Calculated properties

Formula & Space group & Functional & Remark & Result \\
\hline
Zr3Te4Se2 & Cm & LDA & - & unit-cell volume (Z = 2) 489.1 Å³ \\
intermetallic AgZn$_{4}$ & Immm, #71 & r2SCAN & - & cell volume 148.2 Å³; number of atoms in the cell 10 \\
calcium lithium hafnium selenide (Ca$_{2}$Li$_{2}$HfSe$_{5}$) & C2/m, #12 & MACE-MPA-0+D3(BJ) (machine-learned potential) & - & conventional cell volume (Z = 2) 437.4 Å³ \\
NiV$_{5}$(PO$_{4}$)$_{6}$ & P1, #1 & r2SCAN+U & - & cell volume (Z = 1) 425.9 Å³ \\
SiH$_{4}$ (monosilane) & Cmcm, #63 & LDA & - & volume of the conventional unit cell 133.9 Å³; number of formula units Z 4 \\
ThOS (thorium oxysulfide) & P4/nmm, #129 & HSE06 & - & volume of the unit cell 105.7 Å³; number of atoms in the cell 6 \\
Y2Zn2Al3 & Cmcm & r2SCAN & - & conventional cell volume 566.7 Å³; number of formula units Z 4 \\
mitrofanovite Pt3Te4 & R-3m & LDA & - & cell volume (hexagonal axes, 21 atoms) 482.8 Å³ \\
cadmium beryllium sulfide (Cd$_{3}$BeS$_{4}$) & I$\bar{4}$2m, #121 & r2SCAN+rVV10 & - & unit cell volume (16 atoms) 348.5 Å³ \\
LuGa3 & Pm-3m & rev-vdW-DF2 & - & cell volume V 73.10 Å³; number of formula units Z 1; volume per atom 18.27 Å³ \\
BaPbMo2O6 & Fm-3m & r2SCAN+rVV10 & - & volume of the unit cell (Z = 4) 514.0 Å³ \\
RhPt4In & C2/m & r2SCAN & - & conventional cell volume (12 atoms) 187.9 Å³ \\
indium bismuth oxide (InBiO$_{2}$) & P6$_{3}$/mmc, #194 & HSE06 & - & cell volume 132.9 Å³; number of formula units Z 2; volume per atom 16.61 Å³ \\
SiAsI & P3m1, #156 & rev-vdW-DF2 & - & unit-cell volume (Z = 1) 76.44 Å³ \\
K$_{2}$Sn$_{2}$AsSb & P3m1, #156 & PET-OMAD-S+D3(BJ) (machine-learned potential) & - & cell volume V 186.9 Å³; number of atoms in the cell 6; volume per atom 31.15 Å³ \\
cadmium beryllium oxide (CdBe$_{2}$O$_{3}$) & Imm2, #44 & r2SCAN & - & cell volume 108.7 Å³; number of atoms in the cell 12 \\
Li4SmTb3Se8 & R-3m & r2SCAN & - & unit-cell volume (hexagonal axes, 48 atoms) 1131 Å³ \\
21H-silicon carbide & - & PBEsol & - & cell volume 434.1 Å³; number of atoms in the cell 42 \\
iron cobalt boride (FeCoB$_{2}$) & Pmc2$_{1}$, #26 & PBEsol & - & volume of the unit cell (Z = 2) 60.98 Å³ \\
La$_{2}$Ni$_{2}$GeSi & P$\bar{6}$m2, #187 & LDA & - & conventional cell volume 118.5 Å³; number of formula units Z 1 \\
magnesium silver aluminum selenide (MgAgAlSe$_{3}$) & Cm, #8 & r2SCAN & - & unit cell volume 302.1 Å³; number of atoms in the cell 12 \\
strontium gold arsenide (Sr$_{2}$AuAs) & Fm$\bar{3}$m, #225 & PBEsol+D3(BJ) & - & unit cell volume 403.7 Å³; number of atoms in the cell 16 \\
mercury niobium oxide (Hg$_{2}$Nb$_{4}$O$_{5}$) & P4/mmm, #123 & r2SCAN & - & unit cell volume (11 atoms) 172.7 Å³; volume per atom 15.70 Å³ \\
intermetallic MgSc$_{2}$Ti & Cmmm, #65 & PBEsol & doubtful: it relaxed to a cell whose proportions differ from the given one's by over 8% & unit cell volume 170.5 Å³; number of formula units Z 2 \\
Li$_{2}$B$_{4}$O$_{7}$ (LTB) & C2, #5 & r2SCAN & - & volume of the unit cell (Z = 2) 187.7 Å³ \\
MgTiAu2 & P63/mmc & PET-MAD-S 1.6 (machine-learned potential) & - & unit cell volume 145.1 Å³; number of formula units Z 2 \\
intermetallic Dy$_{4}$Co$_{3}$Ga$_{16}$ & P4/mmm, #123 & PBE & - & volume of the conventional unit cell 403.4 Å³; number of atoms in the cell 23 \\
Ca$_{7}$Zn$_{16}$GeSb$_{16}$ & C2/m, #12 & HSEsol & - & cell volume 1966 Å³; number of formula units Z 2; volume per atom 24.57 Å³ \\
BAl$_{2}$N$_{3}$ & P$\bar{3}$m1, #164 & PET-MAD-S 1.6 (machine-learned potential) & - & volume of the unit cell (Z = 1) 43.64 Å³ \\
alpha-GeTe & R3m & r2SCAN & - & cell volume (hexagonal axes, 6 atoms) 167.8 Å³ \\
titanium technetium oxide (TiTcO$_{4}$) & I4$_{1}$md, #109 & HSE06 & - & unit cell volume (24 atoms) 255.6 Å³ \\
HfZrVTe6 & R3 & r2SCAN+D3(BJ) & - & unit cell volume (hexagonal axes, 27 atoms) 778.4 Å³ \\